At the r²SCAN level, CuCdGaS$_3$ (Cm) shows a strongest IR peak position of 241 cm-1, an IR intensity of the most intense mode of 431 km/mol, an infrared intensity sum of 1537 km/mol and a wavenumber of the highest-lying longitudinal polar phonon of 389 cm-1.